Computed values

a-Sb3Se2; r2SCAN+rVV10 (remark: a learned potential made the glass); harmonic vibrational heat capacity per unit mass at 500 K: 0.236 J/(g K); harmonic vibrational heat capacity per unit mass at 600 K: 0.237 J/(g K)
1L-Cu2WS4/1L-GaS; HSE06 with r2SCAN's spin-orbit shift; theoretical Eg(GaS): 3.297 eV; theoretical Eg(Cu2WS4): 2.485 eV